Simulation summary

AgFSSr (P4/nmm); r²SCAN+rVV10; cell volume V (8 atoms) 148.1 Å³
F<sub>6</sub>NiV (R-3); r²SCAN+rVV10; cell volume V (hexagonal axes) 273.1 Å³; number of atoms in the cell 24
Ge<sub>8</sub>Pd<sub>3</sub>Pt<sub>3</sub> (P2/m); PET-OMat-S (machine-learned potential); cell volume V 254.6 Å³; number of formula units Z 1; volume per atom 18.19 Å³
BaCa<sub>4</sub>Sr<sub>2</sub> (I4/mmm); r2SCAN; cell volume V 701.0 Å³; number of atoms in the cell 14
β-W-type InNb<sub>3</sub>; r2SCAN; cell volume V 149.5 Å³; number of atoms in the cell 8; volume per atom 18.69 Å³
Ge<sub>7</sub>Pb (I-42m); r²SCAN+rVV10+SOC; cell volume V (16 atoms) 391.6 Å³
BiBrPo (P3m1); r²SCAN+rVV10; cell volume V 107.2 Å³; number of formula units Z 1
Sr2CoCuP2 (P-6m2); r2SCAN; cell volume V (Z = 1) 121.9 Å³
Ir<sub>4</sub>NiRu<sub>4</sub> (I4/mmm); SevenNet-l3i5 (machine-learned potential); cell volume V 251.6 Å³; number of atoms in the cell 18
Al<sub>4</sub>Cu (Ccce); LDA; cell volume V 322.4 Å³; number of atoms in the cell 20
Ba<sub>2</sub>BrH<sub>2</sub>I (P4mm); HSE06; cell volume V 167.0 Å³; number of atoms in the cell 6; volume per atom 27.84 Å³
barium metaantimonate (BaSb<sub>2</sub>O<sub>6</sub>) (P-31m); MACE-MPA-0 (machine-learned potential); cell volume V (Z = 1) 148.0 Å³
Sr<sub>2</sub>Te<sub>6</sub>TiV (P-3m1); MACE-MPA-0 (machine-learned potential); cell volume V 309.2 Å³; number of formula units Z 1
CaSb<sub>4</sub> (P2<sub>1</sub>/c); PBEsol; cell volume V (10 atoms) 349.2 Å³
HgSSnTe (Pmm2); r2SCAN; cell volume V 113.3 Å³; number of formula units Z 1
GaNbO4 (P2/c); r²SCAN+rVV10; cell volume V (Z = 2) 126.2 Å³
Cr<sub>4</sub>ErGa<sub>8</sub> (I4/mmm); PBE; cell volume V (26 atoms) 400.4 Å³
As<sub>2</sub>Ca<sub>2</sub>Y (R-3m); r2SCAN; cell volume V (hexagonal axes) 480.9 Å³; number of formula units Z 3
Co<sub>4</sub>Ni<sub>2</sub>Ru (Cm); PET-OMat-S (machine-learned potential); cell volume V (14 atoms) 158.6 Å³
TaMoN2 (P-6m2); PBE; cell volume V (Z = 2) 83.77 Å³; volume per atom 10.47 Å³
1T-hafnium(IV) selenide; vdW-DF-cx; cell volume V (Z = 1) 72.90 Å³
MgI2 (P63mc); rev-vdW-DF2; cell volume V 205.1 Å³; number of atoms in the cell 6
lead(II) titanate (PbTiO<sub>3</sub>) (P6<sub>3</sub>/mmc); PBEsol; cell volume V 373.7 Å³; number of formula units Z 6
aluminium orthophosphate (AlPO<sub>4</sub>) (C2/m); r²SCAN+rVV10; cell volume V (24 atoms) 343.9 Å³; volume per atom 14.33 Å³